Computed values

intermetallic La12Rh6Sn (space group Im-3)
functional: r2SCAN
density: 7.15 g/cm³

intermetallic LaMgCu2 (space group Pmmn)
functional: r2SCAN
absorption of a small sphere in water (400 to 700 nm): 25 μm²/μm³
absorption of a small sphere in water (700 to 1350 nm): 5.7 μm²/μm³

intermetallic SrPd5Bi2 (space group Immm)
functional: r2SCAN
field gradient Vzz (Sr): 4.63 ×10²¹ V/m²
field gradient's asymmetry (Sr): 0.07
quadrupole coupling size (Sr): 34.1 MHz
highest NQR line (Sr): 5.69 MHz
field gradient Vzz (Bi): -38.9 ×10²¹ V/m²
field gradient's asymmetry (Bi): 0.90

ordered Mg0.25Cd0.75Sb (space group Pc)
functional: r2SCAN+rVV10
volume: 28.7 Å³ per atom

lithium scandium ruthenium oxide LiSc2RuO6 (space group P21/c)
functional: r2SCAN
mean electron effective mass: 4.70 electron masses

AgInGeTe4 (space group I-4)
functional: r2SCAN+rVV10
field gradient Vzz (Ag): 2.06 ×10²¹ V/m²
field gradient's asymmetry (Ag): 0.00
field gradient Vzz (In): 2.87 ×10²¹ V/m²
field gradient's asymmetry (In): 0.00
quadrupole coupling size (In): 53.5 MHz
highest NQR line (In): 8.92 MHz

orthorhombic Ge2ON2(100) grown on rhombohedral RbHoO2(0001)
functional: r2SCAN+rVV10 with HSE06 band edges
remark: 4f levels left out
valence offset (film less substrate): -1.68 eV
conduction offset (film less substrate): -2.29 eV

C13H17ClN4O (space group P-1)
functional: r2SCAN+rVV10
quadrupole coupling size (Cl): 6.76 MHz
highest NQR line (Cl): 3.66 MHz

intermetallic Ti3Fe2Al (space group P4/mmm)
functional: r2SCAN
density of states within about 0.2 eV of the Fermi level: 0.591 states/eV per atom

intermetallic Nb2Pt3(001) (space group Immm), slab thickness = 21.2 Å
functional: vdW-DF3-opt1
remark: doubtful: it includes the strain energy of another functional's geometry
surface energy: 2.73 J/m²

calcium aluminum niobium oxide Ca2AlNbO6 (space group I4/m)
functional: r2SCAN
mean electron effective mass: 1.50 electron masses

PtCs2I4Br2 (space group I4/mmm)
functional: HSE06
calculated band gap: 1.06 eV

mackinawite (FeS) (space group P4/nmm)
functional: r2SCAN+rVV10
bulk modulus: 33 GPa
observed: FeS (troilite, P-62c): bulk modulus = 82 GPa (single crystal, 298 K, DAC XRD compression)

intermetallic LaRhSn2 (space group Cmcm)
functional: r2SCAN
volume: 23.8 Å³ per atom

intermetallic Y2MgRu2 (space group Immm)
functional: r2SCAN
resistivity times mean free path along worst axis: 23.2 ×10⁻¹⁶ Ω m²

manganese zinc boride MnZnB (space group Cmcm)
functional: r2SCAN+SOC
magnetic anisotropy constant: 0.38 MJ/m³
magnetic anisotropy energy: 0.075 meV per magnetic atom

Cs2KVF6 (space group R-3m)
functional: r2SCAN+U
energy above hull: 0.0 meV/atom
density: 4.22 g/cm³
observed: Cs2KVF6 (elpasolite, Fm-3m): density = 4.2 g/cm³ (powder)

MgKAsCl6 (space group P312)
functional: PBEsol+D3
remark: doubtful
hole mass (harmonic mean over directions): 7.003 m_e

Pt2VSe5Te (space group P3m1)
functional: rVV10
net magnetic moment: 0.15 μB per atom

rubidium chromium tin selenide RbCrSnSe4 (space group P1), P1 atomic arrangement with 56% mixed pairs
functional: MACE-MPA-0 (machine-learned potential)
energy relative to the Pm order: -10.79 meV/atom

HfSiO4 (space group I41/amd), defect pair of a N substitutional on O and an Y substitutional on Hf
functional: PBE0
binding energy (positive if they attract) (N_O(+1) + Y_Hf(-1) → N_O–Y_Hf(0)): 0.45 eV
binding energy (positive if they attract) (N_O(0) + Y_Hf(-1) → N_O–Y_Hf(-1)): -0.18 eV
binding energy (positive if they attract) (N_O(-1) + Y_Hf(-1) → N_O–Y_Hf(-2)): -0.70 eV

Zn6Al10B (space group P-3m1)
functional: r2SCAN
net magnetic moment: 0.00 μB per atom

potassium platinum iodide K3PtI (space group P-6m2)
functional: r2SCAN+rVV10
density: 4.03 g/cm³
energy above competing phases: 181 meV/atom
cohesive energy: 2.65 eV/atom

cobalt nickel silicide CoNiSi (space group Pnma)
functional: r2SCAN
site moments (Co): 0.80 μB
site moments (Ni): -0.13 μB
site moments (Si): -0.03 μB

cubic Ca3PCl3
functional: r2SCAN+rVV10
elastic constant (C11): 109 GPa
elastic constant (C12): 13.7 GPa
elastic constant (C44): 22.9 GPa

AuGe2S2 (space group C2/m)
functional: r2SCAN+rVV10
reflectance (450 nm): 37 %
reflectance (550 nm): 37 %
reflectance (633 nm): 37 %
reflectance (650 nm): 37 %

wurtzite InP, -2.4% equibiaxial strain in (11-20), other strain components zero
functional: PBEsol
lowest optical phonon at the zone centre (negative if imaginary): 42.90 cm⁻¹

Mo3Al2Si4 (space group C2)
functional: r2SCAN
bulk modulus: 200 GPa

OsRb2O2Br4 (space group I4/mmm)
functional: r2SCAN+rVV10
energy above hull: 31 meV/atom
cohesive energy: 3.69 eV/atom
density: 4.67 g/cm³
formation energy with spin-orbit coupling: -1.260 eV/atom

lanthanum silver selenide La5AgSe8 (space group I-4), (100) surface plane
functional: r2SCAN+rVV10
surface energy: 0.89 J/m²

Sc4Co2NiIr (space group R-3m)
functional: r2SCAN
plasma frequency: 4.23 eV
rms Fermi velocity: 5.63 ×10⁵ m/s
resistivity times mean free path: 15.9 ×10⁻¹⁶ Ω m²
lowest plasma frequency: 4.19 eV
highest plasma frequency: 4.32 eV
resistivity times mean free path along best axis: 15.4 ×10⁻¹⁶ Ω m²

GeTe2 (space group C2/c)
functional: r2SCAN+rVV10
colour CIELAB (L*): 64
colour CIELAB (a*): -2
colour CIELAB (b*): -1
colour CIELAB (C*): 2